{"formula": "cubic Cs2TeAt6", "sg": "No. 225", "xc": "r2SCAN+rVV10", "cell volume V [Å³]": 1707, "number of atoms in the cell": 36}
{"formula": "Li2Tl2NiF6", "sg": "R-3m", "xc": "r2SCAN+U", "cell volume V (hexagonal axes, Z = 3) [Å³]": 473.6}
{"formula": "orthorhombic ZnCdTi4O10", "sg": "No. 38", "xc": "SG4", "volume of the unit cell [Å³]": 444.5, "number of formula units Z": 2}
{"formula": "B2 LiMg", "sg": "No. 221", "xc": "PET-MAD-S 1.6 (machine-learned potential)", "unit cell volume [Å³]": 40.36, "number of atoms in the cell": 2}